{"compound": "Sr6Co3FeO12", "space_group": "C2", "method": "r²SCAN+U", "magnetization [T]": 0.53}
{"compound": "monoclinic Mn3FeAs4", "space_group": "P2/m, monoclinic", "method": "r2SCAN meta-GGA", "magnetization [T]": 1.15, "spin polarization ratio at the Fermi level [%]": 1}
{"compound": "orthorhombic CsEuMgS3", "space_group": "Cmcm, orthorhombic", "method": "r²SCAN+rVV10", "magnetization [T]": 0.40, "spin polarization ratio at the Fermi level [%]": 100}
{"compound": "cubic Nb6VGa", "space_group": "Pm-3, cubic", "method": "r2SCAN meta-GGA", "magnetization [T]": 0.097, "spin polarization ratio at the Fermi level [%]": -27}
{"compound": "rhombohedral RbLi2PuBr6", "space_group": "R3, rhombohedral", "method": "r²SCAN+rVV10", "magnetization [T]": 0.20}
{"compound": "monoclinic Ni3Se4O10Cl2", "space_group": "C2/m, monoclinic", "method": "r²SCAN+U", "magnetization [T]": 0.084}
{"compound": "ZnNiFe4O8", "space_group": "R3m", "method": "r²SCAN+U", "magnetization [T]": 1.39, "observed": "Ni0.5Zn0.5Fe2O4 (alloy, spinel, Fd-3m): saturation magnetisation 0.4946 T (ceramic, at 10 kOe, 1.11% porosity, vibrating sample magnetometer)"}
{"compound": "monoclinic Co3Ga4", "space_group": "C2/m, monoclinic", "method": "r2SCAN meta-GGA", "magnetization [T]": 0.38, "spin polarization ratio at the Fermi level [%]": 2}
{"compound": "monoclinic Ca2Gd2NiMnO8", "space_group": "Cm, monoclinic", "method": "r²SCAN+U", "magnetization [T]": 0.34}
{"compound": "monoclinic Y8C3As2", "space_group": "C2/m, monoclinic", "method": "r2SCAN meta-GGA", "magnetization [T]": 0.12, "spin polarization ratio at the Fermi level [%]": 35}
{"compound": "monoclinic Ba2Pt3SnO12", "space_group": "Cm, monoclinic", "method": "r2SCAN meta-GGA", "magnetization [T]": 0.18, "spin polarization ratio at the Fermi level [%]": -99}
{"compound": "Ni9PtGe2", "space_group": "P4/mmm", "method": "r2SCAN meta-GGA", "magnetization [T]": 0.32, "spin polarization ratio at the Fermi level [%]": -72}
{"compound": "BaEuMgTe3", "space_group": "Cmcm", "method": "r²SCAN+rVV10", "magnetization [T]": 0.38, "spin polarization ratio at the Fermi level [%]": 93}
{"compound": "hexagonal Mn3AsO8", "space_group": "P63mc, hexagonal", "method": "r²SCAN+U", "magnetization [T]": 0.94, "spin polarization ratio at the Fermi level [%]": 100}
{"compound": "cubic Np3Se4", "space_group": "I-43d, cubic", "method": "r2SCAN meta-GGA", "magnetization [T]": 0.86, "spin polarization ratio at the Fermi level [%]": 100}
{"compound": "monoclinic Li3Cu2PtO6", "space_group": "C2/m, monoclinic", "method": "r2SCAN meta-GGA", "magnetization [T]": 0.32, "spin polarization ratio at the Fermi level [%]": -100}